First-principles data

Br3CsPb in R-3c by r2SCAN meta-GGA => volume of the unit cell (hexagonal axes, Z = 6) 1229 Å³, volume per atom 40.98 Å³
BaZnSe2 in Pnma by r²SCAN+rVV10 => unit cell volume 444.2 Å³, number of formula units Z 4, volume per atom 27.76 Å³
Ni2Si3Ti in I4/mmm by PET-OMat-S (machine-learned potential) => cell volume V 324.9 Å³, number of atoms in the cell 24, volume per atom 13.54 Å³
Ag2Br3Cs in Cmcm by SevenNet-0 (machine-learned potential) => unit cell volume (Z = 4) 906.0 Å³
MoNbO6Sr2 in P2_1/c by HSE06 hybrid DFT => unit cell volume (20 atoms) 258.0 Å³
Ga2Rh3S2 in R-3m by r2SCAN meta-GGA => volume of the unit cell (hexagonal axes) 334.8 Å³, number of atoms in the cell 21
Mo2N4TiV in P-6m2 by r²SCAN+SOC => unit cell volume 76.02 Å³, number of atoms in the cell 8
CdSnO2 in Pmn21 by r²SCAN+rVV10 => unit cell volume 123.6 Å³, number of formula units Z 2
Mn24Ni5 in C2 by r2SCAN meta-GGA => conventional cell volume 775.5 Å³, number of atoms in the cell 58
CaGa2Pt3 in P6/mmm by DFT (PBEsol) => unit-cell volume (Z = 1) 105.2 Å³
N6NpSr2U in C2/m by r2SCAN meta-GGA => unit cell volume (Z = 2) 300.2 Å³, volume per atom 15.01 Å³
GaInN4ScY in P2/m by SevenNet-l3i5 (machine-learned potential) => conventional cell volume 99.58 Å³, number of atoms in the cell 8
O3PbTi in Amm2 by PET-OMat-S (machine-learned potential) => unit cell volume 130.5 Å³, number of formula units Z 2
Ba2PBr in R-3m by r2SCAN meta-GGA => unit cell volume (hexagonal axes) 451.1 Å³, number of formula units Z 3
CdMg2O4Zn in Cm by DFT (PBEsol) => volume of the unit cell 503.8 Å³, number of formula units Z 6
NiTe in R3m by optB86b-vdW => unit cell volume (hexagonal axes) 343.8 Å³, number of formula units Z 9
BMnOs2 in R3m by r2SCAN meta-GGA => unit cell volume (hexagonal axes) 145.1 Å³, number of formula units Z 3
InNZr3 in Pm-3m by r2SCAN meta-GGA => cell volume (Z = 1) 91.65 Å³, volume per atom 18.33 Å³
Ba2Br5 in Ibam by rev-vdW-DF2 => volume of the conventional unit cell (Z = 4) 933.6 Å³
Hg4SrAs2 in R-3m by mBEEF => unit cell volume (hexagonal axes, Z = 3) 531.9 Å³
Co7Mo6 mu phase by EAM (force field) => unit cell volume (hexagonal axes, 39 atoms) 531.0 Å³
YLu3Ni4Sb4 in P-43m by r²SCAN+rVV10 => conventional cell volume 241.3 Å³, number of formula units Z 1
Cu3HfTe4 in P2_1/m by rev-vdW-DF2 => cell volume (16 atoms) 392.3 Å³
Ru2Si2U in I4/mmm by r2SCAN meta-GGA => unit cell volume 165.7 Å³, number of formula units Z 2, volume per atom 16.57 Å³